When neutral H at an interstitial site (H_i) in Al1 As3 Ga5 P3 in P3m1, trigonal (36-atom cell, from the pure elements) is calculated with LDA (remark: doubtful: it includes the strain energy of another functional's geometry), the E_form is 1.59 eV.
When a neutral vacancy on the O sublattice (VO) (3-fold site) in Al1 Lu1 O3 in Imma, orthorhombic (40-atom cell, from the pure elements) is calculated with HSE (remark: doubtful: it includes the strain energy of another functional's geometry), the E_form is 6.77 eV.
We ran r²SCAN on a neutral vacancy on the Zr sublattice (VZr) in Ga1 Ni1 Zr1 in P-62m, hexagonal (Zr-rich) and found that its E_form is 3.72 eV.
We ran r²SCAN on neutral Ru on the Ti site (RuTi) in Ir1 Ru1 Sn1 Ti1 in I-4m2, tetragonal (32-atom cell, from the pure elements) and found that its E_form is 2.76 eV.
When a neutral vacancy on the N sublattice (VN) in Hf1 N5 Ti5 in C2/m, monoclinic (site 2b at 0 0.5 0, N-rich) is calculated with r²SCAN, the E_form is 3.28 eV.
We ran LDA on a neutral vacancy on the U sublattice (VU) in rocksalt UAs (32-atom cell, As-rich) (remark: doubtful: it includes the strain energy of another functional's geometry) and found that its E_form is 1.15 eV.
When a neutral vacancy on the Se sublattice (VSe) in As1 Ca3 La1 Se1 Te2 in R3m, rhombohedral (Se-rich) is calculated with r2SCAN+rVV10, the E_form is 5.20 eV.
When a neutral F vacancy in BaZrF6 in P21/c (site 4e at 0.43 0.6 0.86, F-rich) is calculated with r²SCAN, the E_form is 6.21 eV.